DFT results

1. a-Ga0.56In0.22Si0.12W0.1O1.71: r2SCAN with HSE06's shift (remark: a learned potential made the glass) calculated optical gap E_opt from Tauc extrapolation 4.07 eV, refractive index at 633 nm 1.887
2. a-Ge28Sb16Te56: r2SCAN with HSE06's shift (remark: a learned potential made the glass; this method failed a lab check: Tauc gap, between like materials) calculated optical gap E_opt from Tauc extrapolation 0.509 eV
3. a-Si0.75Al0.25OxNy (N/(N+O) = 0.05): r2SCAN with HSE06's shift (remark: a learned potential made the glass) calculated optical gap E_opt from Tauc extrapolation 6.258 eV, refractive index at 633 nm 1.536
4. a-In11Si21Te68: r2SCAN with HSE06's shift (remark: a learned potential made the glass; this method failed a lab check: Tauc gap, between like materials) calculated optical gap E_opt from Tauc extrapolation 1.011 eV